r2SCAN meta-GGA predicts that Ho7Au2Te2 [C2/m] has a Te 5p orbital occupancy per atom of 4.5 and a band center ε_5p − EF of occupied Te states of -4.27 eV.
r2SCAN meta-GGA predicts that alpha-VIr has a V 3d orbital occupancy per atom of 3.9, a band center ε_3d − EF of occupied V states of -2.25 eV, an Ir 5d orbital occupancy per atom of 7.9 and a band center ε_5d − EF of occupied Ir states of -3.67 eV.
r2SCAN meta-GGA gives Ba5Mg2 [Ibam] a Ba 5p orbital occupancy per atom of 6.0 and a band center ε_5p − EF of occupied Ba states of -14.66 eV.
r2SCAN meta-GGA gives Ni3Bi2 [Ibam] a Ni 3d orbital occupancy per atom of 8.9, a band center ε_3d − EF of occupied Ni states of -1.77 eV, a Bi 6s orbital occupancy per atom of 1.9, a band center ε_6s − EF of occupied Bi states of -10.96 eV, a Bi 6p orbital occupancy per atom of 3.3 and a band center ε_6p − EF of occupied Bi states of -3.10 eV.
r2SCAN+U gives Sr3CaNi2W2O12 [P1] a Ni 3d orbital occupancy per atom of 8.2, a VBM-referenced center of mass of the occupied Ni 3d partial DOS of -2.36 eV, a W 5d orbital occupancy per atom of 3.0, a VBM-referenced center of mass of the occupied W 5d partial DOS of -4.34 eV, an O 2p orbital occupancy per atom of 5.1 and a VBM-referenced center of mass of the occupied O 2p partial DOS of -2.35 eV.
r2SCAN meta-GGA gives La21Mn8Si7C12 [Fm-3m] a La 5d orbital occupancy per atom of 2.0, a band center ε_5d − EF of occupied La states of -2.09 eV, a La 4f orbital occupancy per atom of 0.2, a band center ε_4f − EF of occupied La states of -1.61 eV, a Mn 3d orbital occupancy per atom of 5.7 and a band center ε_3d − EF of occupied Mn states of -2.62 eV.
r2SCAN+rVV10 gives HgCdGeSe4 [I-4] a Hg 5d orbital occupancy per atom of 10, a VBM-referenced center of mass of the occupied Hg 5d partial DOS of -6.35 eV, a Cd 4d orbital occupancy per atom of 10, a VBM-referenced center of mass of the occupied Cd 4d partial DOS of -7.99 eV, a Ge 4s orbital occupancy per atom of 1.3 and a VBM-referenced center of mass of the occupied Ge 4s partial DOS of -9.54 eV.
r2SCAN+U gives KTiVF6 [C2/c] a F 2p orbital occupancy per atom of 5.6 and a VBM-referenced center of mass of the occupied F 2p partial DOS of -6.23 eV.